Simulation summary

We ran HSE on rhombohedral Nb3Ta5O12 (R-3, #148) and found that its calculated band gap is 0.82 eV. When orthorhombic Cd3Cs2Te4 (Ibam, #72) is calculated with DD-RSH-CAM with spin-orbit coupling, the calculated band gap is 2.80 eV. When it is measured, the band gap is 2.45 eV (direct).